Calculated properties

Task: estimate the r2SCAN+rVV10 shifted to the HSE06 gap result for RbLa2CuSe3S (Cmcm).
Answer: n<sub>a</sub>(589 nm) 2.67, real part of the refractive index for E ∥ b at 589 nm 2.56 and RI at 589 nm (along c) 2.71

Q: What does r2SCAN+U shifted to the HSE06 gap give for Mn8O13F3 (Pm)?
A: The index of refraction at 589 nm along a principal axis tilted 38° from a is 1.76, the real part of the refractive index for E ∥ b at 589 nm is 2.60 and the principal refractive index at 589 nm (axis inclined 42° to c) is 2.82.

Q: What does r2SCAN shifted to the HSE06 gap give for H<sub>6</sub>LiMg<sub>2</sub>Re (No. 166)?
A: The n(E ⊥ c) at 589 nm is 2.46 and the RI at 589 nm (along c) is 2.23.

Task: estimate the r2SCAN+rVV10 shifted to the HSE06 gap result for As<sub>2</sub>Ra<sub>3</sub>S<sub>8</sub> (No. 164).
Answer: n(E ⊥ c) at 589 nm 2.34 and RI at 589 nm (along c) 2.36

Task: estimate the r2SCAN shifted to the HSE06 gap result for Ba2MnN3 (Cmce).
Answer: n<sub>a</sub>(589 nm) 3.02, real part of the refractive index for E ∥ b at 589 nm 2.94 and RI at 589 nm (along c) 3.23

Task: estimate the r2SCAN+rVV10 shifted to the HSE06 gap result for Br<sub>6</sub>CuRbY (No. 1).
Answer: principal refractive index at 589 nm (axis inclined 29° to c) 1.89, index of refraction at 53° to the b-axis for a wavelength of 589 nm 2.03 and index of refraction at 589 nm along a principal axis tilted 23° from a 2.18

Q: What does r2SCAN+rVV10 shifted to the HSE06 gap give for CdCl<sub>6</sub>LiY (No. 163)?
A: The n(E ⊥ c) at 589 nm is 1.83 and the RI at 589 nm (along c) is 1.81.

Q: What does r2SCAN+U shifted to the HSE06 gap give for MgMnNiO<sub>12</sub>Ti<sub>4</sub>Zn (No. 1)?
A: The index of refraction at 589 nm for polarization perpendicular to the ac-plane is 2.18, the index of refraction at 589 nm along a principal axis tilted 13° from a is 2.33 and the principal refractive index at 589 nm (axis inclined 13° to c) is 2.33.